{"compound": "Rh₆IrPd", "space_group": "P4/mmm", "method": "r2SCAN meta-GGA", "electronic density of states at the Fermi level N(EF) [per eV per atom]": 1.12}
{"compound": "MgNi2F6", "space_group": "P-31m", "system": "(11-20) surface", "method": "r2SCAN+U", "surface formation energy [J/m2]": 0.8}
{"compound": "Ac₃Au₃Sb₄", "space_group": "I-43d", "method": "r2SCAN meta-GGA", "ρ_calc [g/cm^3]": 10.23, "decomposition energy (negative if stable) [meV atom⁻¹]": -90, "cohesive energy [eV per atom]": 4.18}
{"compound": "Cs₂UO₂Br₄", "space_group": "P2₁/c", "system": "mobile electrons", "method": "r2SCAN with spin–orbit coupling", "remark": "The undoped crystal's own electrons and holes change the coefficient by 10 μV/K or more up to 10¹⁸ per cm³ at 900 K, and the second set's often at heavier doping and lower temperature too. Those values hang on the gap, and on giving electrons and holes the same relaxation time. r2SCAN usually makes a gap too narrow; The electrons are so heavy that they may hop rather than move in bands, which the calculation assumes", "Seebeck coefficient α for a doping density of 1e+18/cm³ at room temperature [uV/K]": -755, "Seebeck coefficient α for a doping density of 1e+19/cm³ at room temperature [uV/K]": -556, "Seebeck coefficient α for a doping density of 1e+20/cm³ at room temperature [uV/K]": -357, "Seebeck coefficient α for a doping density of 1e+21/cm³ at room temperature [uV/K]": -149}
{"compound": "Nb₇Ge", "space_group": "P4/mmm", "method": "r2SCAN meta-GGA", "ρ_calc [g/cm^3]": 8.43, "decomposition energy (negative if stable) [meV atom⁻¹]": 184, "cohesive energy [eV per atom]": 6.12, "Fermi-level density of states [per eV per atom]": 0.87}
{"compound": "I41/amd Sn(101) on Pm-3m HfRu(110)", "method": "r2SCAN+rVV10", "work per unit area to separate the interface into two free surfaces [J/m2]": 2.80, "minimum distance across the interface d_min [angstrom]": 2.80, "work function difference (Sn minus HfRu) [eV]": -0.449}
{"compound": "CdHf(PO₄)₂", "space_group": "C2/m", "method": "HSE06 hybrid DFT", "calculated band gap Eg [eV]": 5.6}
{"compound": "Cr₂Pd₃Pt₃", "space_group": "Pmmm", "method": "r2SCAN meta-GGA", "remark": "metallic, and in good metals electrons carry most of the heat", "Pugh's ratio B/G": 2.71, "longitudinal wave velocity [km s⁻¹]": 4.58, "shear sound velocity [km s⁻¹]": 2.28, "average sound speed v_avg [km s⁻¹]": 2.55, "TD [K]": 310, "minimum lattice thermal conductivity [W m-1 K-1]": 0.84}